| Crystal | Space group | Case | Theory | Remark | Result |
|---|---|---|---|---|---|
| ordered K₀.₅Li₀.₅AlCl₄ | R3̄ | - | r²SCAN | - | E$_g$ (r2SCAN, no SOC) 6.30 eV |
| ordered Hf$_{0.5}$Zr$_{0.5}$(10-11) surface | P-6m2 | - | r²SCAN | - | surface energy 1.85 J m-2 |
| Zn2Ga2O5 | R3m | at 600 K | r²SCAN | - | lattice heat conductivity 4.9 W/m-K; lattice contribution to thermal conductivity in the isotopically pure limit 5.0 W/m-K; phonon thermal conductivity κ$_{ph}$ in grains of size 100 nm 4.0 W/m-K; lattice thermal diffusivity (D$_{lat}$) 1.4 mm²/s; isochoric heat capacity Cv 3.53 MJ/(m³ K); heat-capacity-weighted mean anharmonic linewidth relative to frequency (%) 6.7 |
| BaAgTeF | P4/nmm | - | r²SCAN+rVV10 | - | bulk-to-shear modulus ratio 2.67; longitudinal sound velocity 3.33 km/s; transverse sound velocity 1.66 km/s; mean sound velocity v$_m$ 1.87 km/s; θ$_{Debye}$ 191 K; κ$_{min}$ 0.44 W/m-K |
| UPu$_5$P$_6$ | C2/m | - | r²SCAN | - | modulus of the U atomic spin moment with SO coupling 1.92 μB; modulus of the Pu atomic spin moment with SO coupling 4.47 μB; total spin moment M$_{spin}$ with spin–orbit coupling (SOC) 26.38 μB per formula unit |
| Ba2TbRuO6 | Fm-3m | - | r²SCAN | - | net magnetic moment excluding 4f moments 0.00 μB per formula unit |
| CdZn$_3$GeO$_6$ | R3m | - | SevenNet-0+D3(BJ) (machine-learned potential) | - | minimum optical phonon frequency ω$_{min}$ at the Γ point (imaginary modes negative) 37.91 cm^-1 |
| Cd2TeSe | I-42d | Te on Cd's site, in the growth that favours it most | r²SCAN+rVV10 with HSE06 band edges | - | formation energy at the VBM for charge state +2 0.80 eV; formation energy at the VBM for charge state +1 0.98 eV; formation energy at the VBM for charge state 0 1.59 eV; formation energy at the VBM for charge state -1 2.96 eV; formation energy at the VBM for charge state -2 4.51 eV |
| VMoB$_3$ | Cmcm | - | r²SCAN | - | magnitude of the Mo quadrupole coupling constant 1.73 MHz; highest ν$_{NQR}$(Mo) 0.515 MHz |
| CdSiF$_6$ | R-3 | - | SevenNet-0 (machine-learned potential) | - | minimum optical phonon frequency ω$_{min}$ at the Γ point (imaginary modes negative) 97.60 cm^-1 |
| NiZn4Cu2 | I4/mmm | - | r²SCAN | - | density 7.906 g/cm^3; mean NN distance 2.515 Å; a 5.276 Å; unit-cell parameter c 6.751 Å; average of the 10 shortest interatomic distances from the Zn site 2.564 Å |
| BaSr$_2$Zn | I4/mmm | - | HSE06 | - | minimum optical phonon frequency ω$_{min}$ at the Γ point (imaginary modes negative) 49.38 cm^-1 |
| Rh2GeS5 | C2 | - | r²SCAN+rVV10 | - | enthalpy of formation -0.51 eV per atom |
| In$_2$GaN$_3$(310) surface | Cmc2$_1$ | - | r²SCAN | - | surface energy 1.55 J m-2 |
| InBiO$_2$ | P6$_3$/mmc | (11-20)-plane biaxial strain: -2.4% | HSE06 | doubtful | strain energy E$_s$ 15.12 meV/atom |
| ordered ZnS$_{0.4}$Se$_{0.6}$ | Imm2 | +2.4% [010] uniaxial strain, lateral dimensions fixed | PBEsol | - | strain energy E$_s$ 4.380 meV/atom; stress along the uniaxial loading direction (positive for tension) 2.731 GPa |